First-principles data

1. CsCl-type CoGa, +2.4% uniaxial strain parallel to [001]: PET-OMAD-S (machine-learned potential) energy relative to the unstrained cell 0.830 meV/atom, uniaxial stress, positive in tension 0.693 GPa
2. tetragonal CsCuC2 (space group P4_2/mmc), +0.75% uniaxial strain parallel to [110]: DFT-PBEsol energy relative to the unstrained cell 0.020 meV/atom, uniaxial stress, positive in tension 0.028 GPa
3. rhombohedral Al2B3P4As (space group R3m), -1% equibiaxial strain in (0001): SevenNet-l3i5 (machine-learned potential) energy relative to the unstrained cell 1.805 meV/atom, mean in-plane stress, positive in tension -1.960 GPa
4. Cs2LiAlCl6 (space group Fm-3m), +1.5% biaxial strain in the (111) plane: DFT-r2SCAN energy relative to the unstrained cell 1.975 meV/atom, mean in-plane stress, positive in tension 0.791 GPa
5. TiAg3 (space group P63/mmc), +2% biaxial strain in the (0001) plane: EAM (force field) energy relative to the unstrained cell 7.498 meV/atom, mean in-plane stress, positive in tension 3.198 GPa
6. trigonal CdZn5S4Se2 (space group P3m1), strained +3.38% in shear between [11-20] and [1-100]: WC energy relative to the unstrained cell 1.851 meV/atom, shear stress 0.850 GPa
7. tetragonal La2Ir3CuGa4 (space group P-4m2), +2% equibiaxial strain in (110): PET-OMAD-S (machine-learned potential) energy relative to the unstrained cell 2.541 meV/atom, mean in-plane stress, positive in tension 1.281 GPa
8. cubic Li2O (space group Fm-3m), +1.6% equibiaxial strain in (110): rigid-ion Morse (force field) energy relative to the unstrained cell 2.832 meV/atom, mean in-plane stress, positive in tension 3.380 GPa